Task: estimate the GGA-PBEsol result for Sn2Pb3Se2Te3 in R3m.
Answer: unit-cell volume (hexagonal axes) 912.4 Å³ and number of formula units Z 3

Task: estimate the rVV10 result for In3GaTe2Se2 in R3m.
Answer: unit-cell volume (hexagonal axes, 24 atoms) 779.0 Å³ and volume per atom 32.46 Å³

Task: estimate the GGA-PBEsol result for AlInMg3O6 in R3m, No. 160.
Answer: unit-cell volume (hexagonal axes) 392.6 Å³, number of formula units Z 3 and volume per atom 11.90 Å³

Q: What does r²SCAN give for Ag3PtSc4 in P4/mmm, No. 123?
A: The unit-cell volume is 154.7 Å³ and the number of atoms in the cell is 8.